Calculated properties

compound	space group	case	functional	result
lithium pyroarsenate	No. 2	conduction-band electrons	r²SCAN with spin–orbit coupling	thermoelectric power at 900 K and a carrier density of 1e+18 cm⁻³ -577 μV/K; thermoelectric power at 900 K and a carrier density of 1e+19 cm⁻³ -379 μV/K; thermoelectric power at 900 K and a carrier density of 1e+20 cm⁻³ -192 μV/K; thermoelectric power at 900 K and a carrier density of 1e+21 cm⁻³ -53 μV/K
BiCuO₂	No. 194	-	r2SCAN meta-GGA	K/μ 5.46; speed of sound (longitudinal) 4.30 km s⁻¹; sound velocity v_T (shear mode) 1.65 km s⁻¹; Debye-averaged speed of sound 1.87 km s⁻¹; θ_Debye 216 K; κ_L,min 0.63 W/mK
Ba4Zr3TiO12	P4/mmm	holes	HSE06 with spin–orbit coupling	(PF/τ)_max (300 K) 22 ×10¹⁰ W/(m K² s); (PF/τ)_max (600 K) 40 ×10¹⁰ W/(m K² s); (PF/τ)_max (900 K) 55 ×10¹⁰ W/(m K² s)
BaMn₂O₃(0 0 1)	No. 71	outermost layer Mn, subsurface O, from the bulk band edges	HSE06 hybrid DFT	E_vac − E_CBM 1.51 eV
Fr₂MoOBr₅	No. 107	-	DFT (PBEsol)	orientationally averaged effective hole mass (harmonic average) 2.255 m_0; Hill-averaged shear modulus G_H 5.50 GPa; VRH-averaged elastic modulus E 13.98 GPa; single-crystal elastic constant C11 17.05 GPa; single-crystal elastic constant C12 4.73 GPa; single-crystal elastic constant C13 7.86 GPa
Si₃CCl₈	No. 2	-	r²SCAN+rVV10 shifted to the HSE06 gap	direct absorption onset at α = 1 μm⁻¹ 6.11 eV; calculated energy difference ΔE (absorption onset minus band gap) 0.31 eV; direct absorption onset at α = 10 μm⁻¹ 7.06 eV; α_direct at λ = 589 nm 0.00 per μm; photovoltaic efficiency limit of a 0.5 μm film from direct optical transitions 0.0 %
Y₆CoRh₂	No. 14	-	r2SCAN meta-GGA	electron occupation of the 4d subshell per yttrium atom 2.0; band center ε_4d − E_F of occupied Y states -1.84 eV; electron occupation of the 3d subshell per cobalt atom 8.0; band center ε_3d − E_F of occupied Co states -1.72 eV; electron occupation of the 4d subshell per rhodium atom 8.5; band center ε_4d − E_F of occupied Rh states -2.57 eV
La2AgScTe5	Cmc21	-	r²SCAN+rVV10	mean net atomic charge of Ag from Bader analysis -0.03 e; mean net atomic charge of La from Bader analysis 1.72 e; mean net atomic charge of Sc from Bader analysis 1.67 e; mean net atomic charge of Te from Bader analysis -1.02 e